First-principles data

1. C₇H₅P in Pc, #7: r2SCAN+rVV10 volume of the unit cell (Z = 2) 300.8 Å³
2. Be₈Er₃Mn₂Rh in Immm, #71: DFT-PBE cell volume 384.2 Å³, number of formula units Z 2
3. Pt5Se4 in P21/c: rVV10 conventional cell volume (18 atoms) 359.5 Å³
4. SrY₂Sc₂Si₂S in P4/nmm, #129: DFT-r2SCAN unit cell volume (16 atoms) 385.6 Å³
5. La2MoO6 in I-42m: DFT-PBE unit cell volume (18 atoms) 302.9 Å³
6. Co₂AgSn in P4/mmm, #123: DFT-PBEsol volume of the unit cell 55.72 Å³, number of atoms in the cell 4
7. Ti₃CoSi₂ in Pnnm, #58: DFT-PBEsol conventional cell volume 167.1 Å³, number of atoms in the cell 12, volume per atom 13.92 Å³
8. arsenic tritelluride (As₂Te₃) in R3c, #161: r2SCAN+rVV10 unit cell volume (hexagonal axes) 1014 Å³, number of atoms in the cell 30
9. tetragonal silver(I,III) oxide: DFT-r2SCAN cell volume (Z = 16) 430.1 Å³
10. Cs₂TlInTe₂ in Pm, #6: DFT-r2SCAN unit cell volume 549.8 Å³, number of formula units Z 2
11. D022 TaNi₃ in I4/mmm, #139: DFT-PBEsol cell volume 95.19 Å³, number of formula units Z 2
12. K in Im-3m: DFT-r2SCAN unit cell volume (2 atoms) 153.1 Å³
13. Ca2CuH6 in I4/mmm: DFT-r2SCAN unit-cell volume (Z = 2) 169.2 Å³, volume per atom 9.400 Å³
14. Na₂(H₂O₂)₂(O₂) in C2/m, #12: DFT-HSE06 unit-cell volume 299.8 Å³, number of atoms in the cell 24
15. CaSe₂ in Pna2₁, #33: DFT-PBEsol cell volume 303.4 Å³, number of atoms in the cell 12
16. Ru2Co in C2/c: DFT-r2SCAN conventional cell volume (Z = 4) 151.5 Å³, volume per atom 12.62 Å³
17. NaLi₄Cu₃O₁₂ in C2/m, #12: DFT-r2SCAN unit cell volume (40 atoms) 387.2 Å³
18. mercuric telluride (HgTe) in Pm3̄m, #221: DFT-r2SCAN unit cell volume (2 atoms) 54.54 Å³, volume per atom 27.27 Å³
19. Co2Pt2Cu in Imm2: SevenNet-0 (machine-learned potential) unit cell volume (10 atoms) 132.7 Å³
20. MnSi₂O₆ in P4₂/mnm, #136: r2SCAN+U cell volume V (18 atoms) 148.9 Å³
21. ScSi₂TaO₈ in I4̄, #82: DFT-r2SCAN volume of the conventional unit cell (Z = 2) 225.1 Å³
22. tristrontium dibismuthide (Sr₃Bi₂) in R3̄, #148: DFT-PBEsol volume of the unit cell (hexagonal axes, 45 atoms) 1751 Å³
23. Tl₂In₃Cl₂Br₃ in Cm, #8: r2SCAN+rVV10 volume of the conventional unit cell (20 atoms) 676.9 Å³
24. Pb₆S₂Te₃Se in Cm, #8: PET-OMat-S (machine-learned potential) volume of the unit cell 760.0 Å³, number of atoms in the cell 24
25. BaHgAsF in P4/nmm, #129: vdW-DF3-opt2 conventional cell volume 184.6 Å³, number of formula units Z 2, volume per atom 23.07 Å³
26. Cu₂NbAs₂ in P3̄m1, #164: DFT-PBEsol volume of the conventional unit cell (5 atoms) 79.40 Å³
27. Cs2K2Cd4AsP3 in Cm: DFT-r2SCAN volume of the conventional unit cell 738.7 Å³, number of formula units Z 2
28. Fe₂₁Ga₇O₄₀ in P1̄, #2: r2SCAN+U cell volume (Z = 1) 746.0 Å³
29. praseodymium gallate (PrGaO₃) in R3̄c, #167: DFT-r2SCAN volume of the conventional unit cell (hexagonal axes) 348.3 Å³, number of formula units Z 6
30. BeZnSe2 in P3m1: DFT-PBEsol unit cell volume 78.56 Å³, number of formula units Z 1
31. MgAl in Pm-3m: DFT-HSE06 unit cell volume 38.44 Å³, number of formula units Z 1
32. Zr₃S₄Se₂ in C2/m, #12: PBE+D3(BJ) cell volume 408.8 Å³, number of atoms in the cell 18